First-principles data

Ba₂MgGe₂O₇ in #113, H at an interstitial site, Δμ at the growth limit of lowest defect ΔHf
functional: r2SCAN with HSE06 band edges
formation energy with Fermi level at valence band top (charge +1): -2.04 eV
formation energy with Fermi level at valence band top (charge 0): 2.56 eV
formation energy with Fermi level at valence band top (charge -1): 5.76 eV

Y₂WMnSi₂C in #8
functional: r²SCAN
remark: metallic, and in good metals electrons carry most of the heat
bulk over shear modulus: 1.63
longitudinal sound speed: 5.67 km/s
transverse sound speed: 3.30 km/s
mean sound speed: 3.66 km/s
Debye temperature: 424 K
minimum lattice thermal conductivity: 1.0 W/(m K)